Simulation summary

monoclinic Ba2AlH7 [#15], at 300 K
functional: r2SCAN
median mean free path (MFP) of heat-conducting phonons: 56 nm
median speed of heat-carrying phonons: 2.1 km/s
median τph (heat carriers): 27 ps

triple perovskite Ba3NiNb2O9, at 300 K
functional: r²SCAN+U
median mean free path (MFP) of heat-conducting phonons: 33 nm
median speed of heat-carrying phonons: 2.9 km/s
median τph (heat carriers): 11 ps

tetragonal Mg2SnSiN4 [#121], at 300 K
functional: r2SCAN
median mean free path (MFP) of heat-conducting phonons: 210 nm
median speed of heat-carrying phonons: 4.3 km/s
median τph (heat carriers): 41 ps

trigonal Sr2CaO3 [#164], at 600 K
functional: r2SCAN
median mean free path (MFP) of heat-conducting phonons: 17 nm
median speed of heat-carrying phonons: 3.3 km/s
median τph (heat carriers): 4.6 ps

Ca3CrN3 [Cmcm], at 600 K
functional: r2SCAN
median mean free path (MFP) of heat-conducting phonons: 18 nm
median speed of heat-carrying phonons: 3.7 km/s
median τph (heat carriers): 3.7 ps

Zn2SiO4-I, at 600 K
functional: r2SCAN
median mean free path (MFP) of heat-conducting phonons: 29 nm
median speed of heat-carrying phonons: 2.7 km/s
median τph (heat carriers): 8.7 ps

orthorhombic Li2PdO2 [#71], at 600 K
functional: r2SCAN
median mean free path (MFP) of heat-conducting phonons: 16 nm
median speed of heat-carrying phonons: 3.4 km/s
median τph (heat carriers): 4.6 ps

tetragonal RbLiU2S5 [#140], at 300 K
functional: r2SCAN
median mean free path (MFP) of heat-conducting phonons: 27 nm
median speed of heat-carrying phonons: 2.0 km/s
median τph (heat carriers): 14 ps

CrBr3 [R-3], at 600 K
functional: r²SCAN+U+rVV10
median mean free path (MFP) of heat-conducting phonons: 12 nm
median speed of heat-carrying phonons: 1.8 km/s
median τph (heat carriers): 6.3 ps

monoclinic NaFeGe2O6 [#15], at 600 K
functional: r²SCAN+U
median mean free path (MFP) of heat-conducting phonons: 6.1 nm
median speed of heat-carrying phonons: 3.2 km/s
median τph (heat carriers): 1.8 ps

tetragonal MnGe2O6 [#136], at 600 K
functional: r²SCAN+U
median mean free path (MFP) of heat-conducting phonons: 31 nm
median speed of heat-carrying phonons: 4.6 km/s
median τph (heat carriers): 5.7 ps

orthorhombic AlTaO4 [#60], at 300 K
functional: r2SCAN
median mean free path (MFP) of heat-conducting phonons: 48 nm
median speed of heat-carrying phonons: 3.3 km/s
median τph (heat carriers): 13 ps

ErSeI [Pmmn], at 600 K
functional: r²SCAN+rVV10
median mean free path (MFP) of heat-conducting phonons: 6.6 nm
median speed of heat-carrying phonons: 1.5 km/s
median τph (heat carriers): 4.5 ps

Ho2CdS4 [Fd-3m], at 600 K
functional: r²SCAN+rVV10
median mean free path (MFP) of heat-conducting phonons: 58 nm
median speed of heat-carrying phonons: 2.0 km/s
median τph (heat carriers): 33 ps

hexagonal La3BeVS7 [#173], at 300 K
functional: r2SCAN
median mean free path (MFP) of heat-conducting phonons: 33 nm
median speed of heat-carrying phonons: 2.3 km/s
median τph (heat carriers): 14 ps

monoclinic Sr5P8 [#12], at 600 K
functional: r²SCAN+rVV10
median mean free path (MFP) of heat-conducting phonons: 14 nm
median speed of heat-carrying phonons: 2.6 km/s
median τph (heat carriers): 4.9 ps

arsenopyrite-type RuSbTe [P21/c], at 600 K
functional: r2SCAN
median mean free path (MFP) of heat-conducting phonons: 41 nm
median speed of heat-carrying phonons: 2.5 km/s
median τph (heat carriers): 15 ps

orthorhombic IrPSe [#29], at 300 K
functional: r2SCAN
median mean free path (MFP) of heat-conducting phonons: 140 nm
median speed of heat-carrying phonons: 3.1 km/s
median τph (heat carriers): 43 ps

cubic Rb2NaCrF6 [#225], at 300 K
functional: r²SCAN+U
median mean free path (MFP) of heat-conducting phonons: 22 nm
median speed of heat-carrying phonons: 2.4 km/s
median τph (heat carriers): 9.5 ps

tetragonal Sr4SnSe5 [#79], at 600 K
functional: r²SCAN+rVV10
median mean free path (MFP) of heat-conducting phonons: 12 nm
median speed of heat-carrying phonons: 1.9 km/s
median τph (heat carriers): 4.7 ps

hexagonal Nd3MnAlS7 [#173], at 600 K
functional: r2SCAN
median mean free path (MFP) of heat-conducting phonons: 25 nm
median speed of heat-carrying phonons: 2.5 km/s
median τph (heat carriers): 6.9 ps

tetragonal CoCrSbO6 [#102], at 600 K
functional: r²SCAN+U
median mean free path (MFP) of heat-conducting phonons: 24 nm
median speed of heat-carrying phonons: 4.0 km/s
median τph (heat carriers): 5.1 ps

orthorhombic SrV2O6 [#62], at 600 K
functional: r2SCAN
median mean free path (MFP) of heat-conducting phonons: 3.7 nm
median speed of heat-carrying phonons: 2.7 km/s
median τph (heat carriers): 1.9 ps

tetragonal Ag2CuSbS4 [#121], at 300 K
functional: r2SCAN
median mean free path (MFP) of heat-conducting phonons: 6.5 nm
median speed of heat-carrying phonons: 1.6 km/s
median τph (heat carriers): 5.1 ps

orthorhombic Sr3P4 [#43], at 300 K
functional: r²SCAN+rVV10
median mean free path (MFP) of heat-conducting phonons: 46 nm
median speed of heat-carrying phonons: 2.7 km/s
median τph (heat carriers): 16 ps

cubic TaW7 [#229], at 300 K
functional: r2SCAN
median mean free path (MFP) of heat-conducting phonons: 150 nm
median speed of heat-carrying phonons: 2.4 km/s
median τph (heat carriers): 61 ps

orthorhombic Mg2FeO4 [#65], at 600 K
functional: r²SCAN+U
median mean free path (MFP) of heat-conducting phonons: 9.9 nm
median speed of heat-carrying phonons: 4.4 km/s
median τph (heat carriers): 2.0 ps

delafossite CuRhO2 [#166], at 300 K
functional: r2SCAN
median mean free path (MFP) of heat-conducting phonons: 120 nm
median speed of heat-carrying phonons: 3.4 km/s
median τph (heat carriers): 31 ps

triclinic LiCo(SO4)F [#2], at 600 K
functional: r²SCAN+U
median mean free path (MFP) of heat-conducting phonons: 7.7 nm
median speed of heat-carrying phonons: 2.9 km/s
median τph (heat carriers): 2.5 ps

monoclinic Bi2Se3 [#11], at 300 K
functional: r²SCAN+rVV10
median mean free path (MFP) of heat-conducting phonons: 30 nm
median speed of heat-carrying phonons: 1.3 km/s
median τph (heat carriers): 20 ps

monoclinic Ba6IrP2Br3 [#12], at 600 K
functional: r²SCAN+rVV10
median mean free path (MFP) of heat-conducting phonons: 9.1 nm
median speed of heat-carrying phonons: 1.5 km/s
median τph (heat carriers): 5.8 ps

rhombohedral Rb3K5H8 [#166], at 300 K
functional: r2SCAN
median mean free path (MFP) of heat-conducting phonons: 23 nm
median speed of heat-carrying phonons: 1.8 km/s
median τph (heat carriers): 11 ps